With HSE06, we obtain for the F_S defect in monoclinic Ga4SnS7 (space group Pc, No. 7) (2a position with (x, y, z) = (0.36, 0.42, 0.69)) a charge-state transition level (+/-) referenced to the VBM of 2.22 eV, a charge-state transition level (+/-) under the CBM of 1.02 eV, a charge-state transition level (-/3-) referenced to the VBM of 2.93 eV and a charge-state transition level (-/3-) under the CBM of 0.31 eV.
Calculations on glassy P-doped SiO2 (16 cation % P) with r2SCAN+rVV10 (remark: a learned potential made the glass) yield a density (d) of 2.289 g/cm3, a modulus of elasticity of 59.3 GPa, a ⟨CN_cation⟩ of 4.02, an average bond length of 1.611 Å and an energy of formation ΔE_f of -2.82 eV/atom.
Calculations on tetragonal YHf2Co2 (space group I4/mmm, No. 139) with r2SCAN yield an electric field gradient V_zz at Y of 4.79 ×10²¹ V/m², a (V_xx − V_yy)/V_zz at the Y site of 0.00, an electric field gradient V_zz at Hf of 17.9 ×10²¹ V/m², a (V_xx − V_yy)/V_zz at the Hf site of 0.00, a Hf NQCC (absolute value) of 1459 MHz and a highest NQR transition frequency for Hf of 313 MHz.
Calculations on a (110)-oriented tetragonal Nb3In surface (space group P4/mmm, No. 123) (7.2 Å slab) with optB86b-vdW (remark: doubtful: it includes the strain energy of another functional's geometry) yield a surface energy of 2.1 J m-2.
With r2SCAN, we obtain for a (11-20)-oriented hexagonal BaFe2Al9 surface (space group P6/mmm, No. 191) (terminated by a half-occupied layer of Al, with 2 Al and BaFe2Al3 beneath) an isotropic surface stress f (tensile positive) of -0.1 N/m.
Calculations on triclinic C12H18Dy2N2NiO20 (space group P-1, No. 2) with r2SCAN+U+rVV10 yield a B/G of 2.78, a longitudinal sound velocity of 3.75 km s⁻¹, a shear sound velocity of 1.85 km s⁻¹, a mean sound velocity v_m of 2.08 km s⁻¹, a Θ_D of 283 K and a minimal lattice thermal conductivity (k_min) of 0.87 W/m-K.
With MS-PBEl, we obtain for Ra2SrCaBr8 (space group C2/m) a mean atomic volume of 38 Å³ per atom.
Calculations on monoclinic GaAlCrF6 (space group C2, No. 5) with r2SCAN+U yield an Al NQCC (absolute value) of 1.49 MHz, a highest NQR transition frequency for Al of 0.442 MHz, an electric field gradient V_zz at Cr of -6.04 ×10²¹ V/m², a (V_xx − V_yy)/V_zz at the Cr site of 0.52, a Cr NQCC (absolute value) of 21.9 MHz and a highest NQR transition frequency for Cr of 11.4 MHz.
Calculations on trigonal MnPdIrO6 (space group P-31c, No. 163) with r2SCAN+U yield a Mn magnetic moment of 3.85 μ_B, a Pd magnetic moment of 0.04 μ_B, an Ir magnetic moment of -0.87 μ_B and an O magnetic moment of -0.18 μ_B.
With the study of a defect in HSE06 (with r2SCAN+rVV10's lattice and size correction), we obtain for interstitial H in Na3Li3Sb2 (space group P3m1) an E_C − E_D (HSE06) of 0.97 eV, an acceptor transition level of the defect above the valence band maximum (HSE06) of 0.48 eV, a min(E_T − E_V, E_C − E_T) for the deepest defect level in HSE06 of 0.48 eV and a H⁺ interstitial formation energy at the valence band edge with respect to gas-phase H2 (HSE06 hybrid functional) of 0.92 eV.
Calculations on monoclinic Ca2Fe2Ge2N (space group C2/m, No. 12) with MACE-MPA-0 (machine-learned potential) yield a bulk modulus of 63 GPa.
With PBEsol, we obtain for monoclinic Cs2HgPo2 (space group C2/m, No. 12) (+0.5% [001] uniaxial strain) an average high-frequency dielectric constant of 6.023.
With r2SCAN+rVV10, we obtain for trigonal CaEu2I6 (space group P-31m, No. 162) an effective mass of electrons of 0.67 m_0.
With HSE06 with r2SCAN's spin-orbit shift, we obtain for a vertical GeI2/SnSe2 heterostructure of monolayers a calculated E_g(SnSe2) of 1.45 eV and a calculated E_g(GeI2) of 2.66 eV.
With rev-vdW-DF2, we obtain for C15 NbCr2 a spin magnetic moment μ_S on the niobium atom of 0.00 μ_B and a spin magnetic moment μ_S on the chromium atom of 0.00 μ_B.
With HSE06, we obtain for triclinic Cu(H3PO4)2(H2PO4)2 (space group P-1, No. 2) a largest sphere-integrated Cu moment magnitude of 0.80 μ_B.